{"formula": "C9H9Br2CuN2", "sg": "No. 12", "case": "mobile holes (h⁺)", "xc": "HSE06 + spin-orbit coupling", "remark": "The holes are so heavy that they may hop rather than move in bands, which the calculation assumes", "S (900 K, doping 1e+19 cm⁻³) [μV K⁻¹]": 578, "S (900 K, doping 1e+20 cm⁻³) [μV K⁻¹]": 443, "S (900 K, doping 1e+21 cm⁻³) [μV K⁻¹]": 247}
{"formula": "Cs3ReO5", "sg": "No. 63", "case": "mobile holes (h⁺)", "xc": "r²SCAN + spin-orbit coupling", "remark": "The holes are so heavy that they may hop rather than move in bands, which the calculation assumes", "S (900 K, doping 1e+18 cm⁻³) [μV K⁻¹]": 852, "S (900 K, doping 1e+19 cm⁻³) [μV K⁻¹]": 653, "S (900 K, doping 1e+20 cm⁻³) [μV K⁻¹]": 455, "S (900 K, doping 1e+21 cm⁻³) [μV K⁻¹]": 254}
{"formula": "Nb2MoO8", "sg": "No. 1", "case": "mobile holes (h⁺)", "xc": "HSE06 + spin-orbit coupling", "S (900 K, doping 1e+18 cm⁻³) [μV K⁻¹]": 785, "S (900 K, doping 1e+19 cm⁻³) [μV K⁻¹]": 586, "S (900 K, doping 1e+20 cm⁻³) [μV K⁻¹]": 389, "S (900 K, doping 1e+21 cm⁻³) [μV K⁻¹]": 196}
{"formula": "RbCdBr3", "sg": "Pnma", "case": "holes", "xc": "HSE06 + spin-orbit coupling", "S (900 K, doping 1e+18 cm⁻³) [μV K⁻¹]": 807, "S (900 K, doping 1e+19 cm⁻³) [μV K⁻¹]": 609, "S (900 K, doping 1e+20 cm⁻³) [μV K⁻¹]": 410, "S (900 K, doping 1e+21 cm⁻³) [μV K⁻¹]": 215}
{"formula": "GeTe2 (germanium ditelluride)", "sg": "No. 122", "case": "n-type carriers", "xc": "HSE06 + spin-orbit coupling", "S (900 K, doping 1e+18 cm⁻³) [μV K⁻¹]": -212, "S (900 K, doping 1e+19 cm⁻³) [μV K⁻¹]": -370, "S (900 K, doping 1e+20 cm⁻³) [μV K⁻¹]": -199, "S (900 K, doping 1e+21 cm⁻³) [μV K⁻¹]": -78}
{"formula": "RbCu2VS4", "sg": "No. 40", "case": "n-type carriers", "xc": "r²SCAN + spin-orbit coupling", "remark": "The undoped crystal's own electrons and holes change the coefficient by 10 μV/K or more up to 10¹⁹ per cm³ at 900 K, and the second set's often at heavier doping and lower temperature too. Those values hang on the gap, and on giving electrons and holes the same relaxation time. r2SCAN usually makes a gap too narrow; The electrons are so heavy that they may hop rather than move in bands, which the calculation assumes", "S (900 K, doping 1e+18 cm⁻³) [μV K⁻¹]": -217, "S (900 K, doping 1e+19 cm⁻³) [μV K⁻¹]": -622, "S (900 K, doping 1e+20 cm⁻³) [μV K⁻¹]": -437, "S (900 K, doping 1e+21 cm⁻³) [μV K⁻¹]": -239}
{"formula": "Ca3ZnO4", "sg": "P4/mmm", "case": "holes", "xc": "HSE06 + spin-orbit coupling", "S (900 K, doping 1e+18 cm⁻³) [μV K⁻¹]": 832, "S (900 K, doping 1e+19 cm⁻³) [μV K⁻¹]": 634, "S (900 K, doping 1e+20 cm⁻³) [μV K⁻¹]": 436, "S (900 K, doping 1e+21 cm⁻³) [μV K⁻¹]": 239}
{"formula": "4H-tin diselenide", "case": "mobile holes (h⁺)", "xc": "r²SCAN + spin-orbit coupling", "remark": "The undoped crystal's own electrons and holes change the coefficient by 10 μV/K or more up to 10¹⁸ per cm³ at 600 K and up to 10¹⁹ at 900 K, and the second set's often at heavier doping and lower temperature too. Those values, of which some even have their sign reversed, hang on the gap, and on giving electrons and holes the same relaxation time. r2SCAN usually makes a gap too narrow. HSE06 gives these bands a gap of 1.03 eV", "S (900 K, doping 1e+18 cm⁻³) [μV K⁻¹]": -289, "S (900 K, doping 1e+20 cm⁻³) [μV K⁻¹]": 397, "S (900 K, doping 1e+21 cm⁻³) [μV K⁻¹]": 222}
{"formula": "Cs3HSe2O8", "sg": "C2/m", "case": "holes", "xc": "HSE06 + spin-orbit coupling", "remark": "The holes are so heavy that they may hop rather than move in bands, which the calculation assumes", "S (900 K, doping 1e+18 cm⁻³) [μV K⁻¹]": 882, "S (900 K, doping 1e+19 cm⁻³) [μV K⁻¹]": 684, "S (900 K, doping 1e+20 cm⁻³) [μV K⁻¹]": 486, "S (900 K, doping 1e+21 cm⁻³) [μV K⁻¹]": 288}
{"formula": "LaAuO3", "sg": "No. 57", "case": "mobile holes (h⁺)", "xc": "r²SCAN + spin-orbit coupling", "S (900 K, doping 1e+18 cm⁻³) [μV K⁻¹]": 795, "S (900 K, doping 1e+19 cm⁻³) [μV K⁻¹]": 596, "S (900 K, doping 1e+20 cm⁻³) [μV K⁻¹]": 398, "S (900 K, doping 1e+21 cm⁻³) [μV K⁻¹]": 197}
{"formula": "BN (boron nitride)", "sg": "No. 42", "case": "n-type carriers", "xc": "HSE06 + spin-orbit coupling", "S (900 K, doping 1e+18 cm⁻³) [μV K⁻¹]": -592, "S (900 K, doping 1e+19 cm⁻³) [μV K⁻¹]": -395, "S (900 K, doping 1e+20 cm⁻³) [μV K⁻¹]": -206, "S (900 K, doping 1e+21 cm⁻³) [μV K⁻¹]": -70}
{"formula": "Ba2Zr3O8", "sg": "C2/m", "case": "holes", "xc": "r²SCAN + spin-orbit coupling", "S (900 K, doping 1e+18 cm⁻³) [μV K⁻¹]": 853, "S (900 K, doping 1e+19 cm⁻³) [μV K⁻¹]": 655, "S (900 K, doping 1e+20 cm⁻³) [μV K⁻¹]": 456, "S (900 K, doping 1e+21 cm⁻³) [μV K⁻¹]": 258}
{"formula": "CaV2O6 (calcium metavanadate)", "sg": "No. 12", "case": "n-type carriers", "xc": "r²SCAN + spin-orbit coupling", "remark": "The electrons are so heavy that they may hop rather than move in bands, which the calculation assumes", "S (900 K, doping 1e+18 cm⁻³) [μV K⁻¹]": -897, "S (900 K, doping 1e+19 cm⁻³) [μV K⁻¹]": -699, "S (900 K, doping 1e+20 cm⁻³) [μV K⁻¹]": -500, "S (900 K, doping 1e+21 cm⁻³) [μV K⁻¹]": -300}
{"formula": "ZnSb2", "sg": "No. 14", "case": "mobile holes (h⁺)", "xc": "HSE06 + spin-orbit coupling", "S (900 K, doping 1e+18 cm⁻³) [μV K⁻¹]": 425, "S (900 K, doping 1e+19 cm⁻³) [μV K⁻¹]": 372, "S (900 K, doping 1e+20 cm⁻³) [μV K⁻¹]": 184, "S (900 K, doping 1e+21 cm⁻³) [μV K⁻¹]": 51}
{"formula": "TlCu3Se2", "sg": "No. 12", "case": "n-type carriers", "xc": "HSE06 + spin-orbit coupling", "S (900 K, doping 1e+18 cm⁻³) [μV K⁻¹]": -210, "S (900 K, doping 1e+19 cm⁻³) [μV K⁻¹]": -389, "S (900 K, doping 1e+20 cm⁻³) [μV K⁻¹]": -247, "S (900 K, doping 1e+21 cm⁻³) [μV K⁻¹]": -95}
{"formula": "Pd5ZnSe", "sg": "No. 123", "case": "mobile holes (h⁺)", "xc": "r²SCAN + spin-orbit coupling", "remark": "The undoped crystal's own electrons and holes change the coefficient by 10 μV/K or more up to 10²¹ per cm³ at 300 K, up to 10²¹ at 600 K and up to 10²¹ at 900 K, and the second set's often at heavier doping and lower temperature too. Those values hang on the overlap, and on giving electrons and holes the same relaxation time. r2SCAN can close a real gap. HSE06 gives these bands no gap", "S (900 K, doping 1e+18 cm⁻³) [μV K⁻¹]": 36, "S (900 K, doping 1e+19 cm⁻³) [μV K⁻¹]": 36, "S (900 K, doping 1e+20 cm⁻³) [μV K⁻¹]": 36, "S (900 K, doping 1e+21 cm⁻³) [μV K⁻¹]": 35}
{"formula": "LiYSiO4", "sg": "No. 14", "case": "mobile holes (h⁺)", "xc": "r²SCAN + spin-orbit coupling", "S (900 K, doping 1e+18 cm⁻³) [μV K⁻¹]": 812, "S (900 K, doping 1e+19 cm⁻³) [μV K⁻¹]": 614, "S (900 K, doping 1e+20 cm⁻³) [μV K⁻¹]": 417, "S (900 K, doping 1e+21 cm⁻³) [μV K⁻¹]": 228}
{"formula": "BeCN2", "sg": "No. 122", "case": "n-type carriers", "xc": "r²SCAN + spin-orbit coupling", "S (900 K, doping 1e+18 cm⁻³) [μV K⁻¹]": -712, "S (900 K, doping 1e+19 cm⁻³) [μV K⁻¹]": -514, "S (900 K, doping 1e+20 cm⁻³) [μV K⁻¹]": -320, "S (900 K, doping 1e+21 cm⁻³) [μV K⁻¹]": -148}
{"formula": "NbSe2Cl2", "sg": "No. 2", "case": "mobile holes (h⁺)", "xc": "HSE06 + spin-orbit coupling", "S (900 K, doping 1e+18 cm⁻³) [μV K⁻¹]": 744, "S (900 K, doping 1e+19 cm⁻³) [μV K⁻¹]": 546, "S (900 K, doping 1e+20 cm⁻³) [μV K⁻¹]": 347, "S (900 K, doping 1e+21 cm⁻³) [μV K⁻¹]": 146}
{"formula": "Ag3Sn2Si3P6", "sg": "No. 217", "case": "mobile holes (h⁺)", "xc": "r²SCAN + spin-orbit coupling", "remark": "The undoped crystal's own electrons and holes change the coefficient by 10 μV/K or more up to 10¹⁸ per cm³ at 300 K, up to 10¹⁹ at 600 K and up to 10²⁰ at 900 K, and the second set's often at heavier doping and lower temperature too. Those values, of which some even have their sign reversed, hang on the gap, and on giving electrons and holes the same relaxation time. r2SCAN usually makes a gap too narrow. HSE06 gives these bands a gap of 0.49 eV", "S (900 K, doping 1e+18 cm⁻³) [μV K⁻¹]": -5, "S (900 K, doping 1e+19 cm⁻³) [μV K⁻¹]": 23, "S (900 K, doping 1e+20 cm⁻³) [μV K⁻¹]": 195, "S (900 K, doping 1e+21 cm⁻³) [μV K⁻¹]": 90}
{"formula": "C6H3CsN2O6", "sg": "No. 2", "case": "n-type carriers", "xc": "r²SCAN + spin-orbit coupling", "S (900 K, doping 1e+18 cm⁻³) [μV K⁻¹]": -729, "S (900 K, doping 1e+19 cm⁻³) [μV K⁻¹]": -533, "S (900 K, doping 1e+20 cm⁻³) [μV K⁻¹]": -333, "S (900 K, doping 1e+21 cm⁻³) [μV K⁻¹]": -123}
{"formula": "WMoSe3S", "sg": "No. 187", "case": "n-type carriers", "xc": "r²SCAN + spin-orbit coupling", "remark": "The undoped crystal's own electrons and holes change the coefficient by 10 μV/K or more up to 10¹⁸ per cm³ at 600 K and up to 10¹⁹ at 900 K, and the second set's often at heavier doping and lower temperature too. Those values hang on the gap, and on giving electrons and holes the same relaxation time. r2SCAN usually makes a gap too narrow. HSE06 gives these bands a gap of 0.79 eV", "S (900 K, doping 1e+18 cm⁻³) [μV K⁻¹]": -200, "S (900 K, doping 1e+19 cm⁻³) [μV K⁻¹]": -327, "S (900 K, doping 1e+20 cm⁻³) [μV K⁻¹]": -167, "S (900 K, doping 1e+21 cm⁻³) [μV K⁻¹]": -93}
{"formula": "Nb2Co2GaBi", "sg": "I-42d", "case": "holes", "xc": "r²SCAN + spin-orbit coupling", "remark": "The undoped crystal's own electrons and holes change the coefficient by 10 μV/K or more up to 10¹⁹ per cm³ at 900 K, and the second set's often at heavier doping and lower temperature too. Those values hang on the gap, and on giving electrons and holes the same relaxation time. HSE06 gives these bands a gap of 1.25 eV", "S (900 K, doping 1e+18 cm⁻³) [μV K⁻¹]": 230, "S (900 K, doping 1e+19 cm⁻³) [μV K⁻¹]": 621, "S (900 K, doping 1e+20 cm⁻³) [μV K⁻¹]": 446, "S (900 K, doping 1e+21 cm⁻³) [μV K⁻¹]": 254}
{"formula": "Ag2CdI4 (silver cadmium iodide)", "sg": "No. 121", "case": "mobile holes (h⁺)", "xc": "r²SCAN + spin-orbit coupling", "S (900 K, doping 1e+18 cm⁻³) [μV K⁻¹]": 692, "S (900 K, doping 1e+19 cm⁻³) [μV K⁻¹]": 494, "S (900 K, doping 1e+20 cm⁻³) [μV K⁻¹]": 299, "S (900 K, doping 1e+21 cm⁻³) [μV K⁻¹]": 125}
{"formula": "BaSr(SeO3)2", "sg": "No. 148", "case": "mobile holes (h⁺)", "xc": "r²SCAN + spin-orbit coupling", "S (900 K, doping 1e+18 cm⁻³) [μV K⁻¹]": 759, "S (900 K, doping 1e+19 cm⁻³) [μV K⁻¹]": 561, "S (900 K, doping 1e+20 cm⁻³) [μV K⁻¹]": 363, "S (900 K, doping 1e+21 cm⁻³) [μV K⁻¹]": 169}
{"formula": "PbAl2S4", "sg": "Cccm", "case": "electrons", "xc": "r²SCAN + spin-orbit coupling", "S (900 K, doping 1e+18 cm⁻³) [μV K⁻¹]": -676, "S (900 K, doping 1e+19 cm⁻³) [μV K⁻¹]": -478, "S (900 K, doping 1e+20 cm⁻³) [μV K⁻¹]": -283, "S (900 K, doping 1e+21 cm⁻³) [μV K⁻¹]": -115}
{"formula": "Cu2Ga2TeS3", "sg": "C2", "case": "holes", "xc": "HSE06 + spin-orbit coupling", "S (900 K, doping 1e+18 cm⁻³) [μV K⁻¹]": 729, "S (900 K, doping 1e+19 cm⁻³) [μV K⁻¹]": 531, "S (900 K, doping 1e+20 cm⁻³) [μV K⁻¹]": 338, "S (900 K, doping 1e+21 cm⁻³) [μV K⁻¹]": 169}
{"formula": "Y3Ga5TiO14", "sg": "No. 150", "case": "n-type carriers", "xc": "r²SCAN + spin-orbit coupling", "S (900 K, doping 1e+18 cm⁻³) [μV K⁻¹]": -746, "S (900 K, doping 1e+19 cm⁻³) [μV K⁻¹]": -548, "S (900 K, doping 1e+20 cm⁻³) [μV K⁻¹]": -349, "S (900 K, doping 1e+21 cm⁻³) [μV K⁻¹]": -146}
{"formula": "BaAg2SnTeS3", "sg": "No. 1", "case": "mobile holes (h⁺)", "xc": "r²SCAN + spin-orbit coupling", "remark": "The undoped crystal's own electrons and holes change the coefficient by 10 μV/K or more up to 10¹⁸ per cm³ at 900 K, and the second set's often at heavier doping and lower temperature too. Those values hang on the gap, and on giving electrons and holes the same relaxation time. r2SCAN usually makes a gap too narrow. HSE06 gives these bands a gap of 1.31 eV", "S (900 K, doping 1e+18 cm⁻³) [μV K⁻¹]": 466, "S (900 K, doping 1e+19 cm⁻³) [μV K⁻¹]": 356, "S (900 K, doping 1e+20 cm⁻³) [μV K⁻¹]": 174}
{"formula": "CuAu-ordered copper indium sulfide", "sg": "No. 115", "case": "mobile holes (h⁺)", "xc": "r²SCAN + spin-orbit coupling", "remark": "The undoped crystal's own electrons and holes change the coefficient by 10 μV/K or more up to 10¹⁹ per cm³ at 600 K and up to 10²⁰ at 900 K, and the second set's often at heavier doping and lower temperature too. Those values, of which some even have their sign reversed, hang on the gap, and on giving electrons and holes the same relaxation time. r2SCAN usually makes a gap too narrow. HSE06 gives these bands a gap of 1.12 eV", "S (900 K, doping 1e+18 cm⁻³) [μV K⁻¹]": -110, "S (900 K, doping 1e+19 cm⁻³) [μV K⁻¹]": 22, "S (900 K, doping 1e+20 cm⁻³) [μV K⁻¹]": 340, "S (900 K, doping 1e+21 cm⁻³) [μV K⁻¹]": 182}
{"formula": "YAuGe", "sg": "P63mc", "case": "electrons", "xc": "HSE06 + spin-orbit coupling", "S (900 K, doping 1e+18 cm⁻³) [μV K⁻¹]": -14, "S (900 K, doping 1e+19 cm⁻³) [μV K⁻¹]": -16, "S (900 K, doping 1e+20 cm⁻³) [μV K⁻¹]": -27, "S (900 K, doping 1e+21 cm⁻³) [μV K⁻¹]": -83}
{"formula": "Y4C7", "sg": "No. 14", "case": "mobile holes (h⁺)", "xc": "HSE06 + spin-orbit coupling", "S (900 K, doping 1e+18 cm⁻³) [μV K⁻¹]": -36, "S (900 K, doping 1e+19 cm⁻³) [μV K⁻¹]": 150, "S (900 K, doping 1e+20 cm⁻³) [μV K⁻¹]": 196, "S (900 K, doping 1e+21 cm⁻³) [μV K⁻¹]": 90}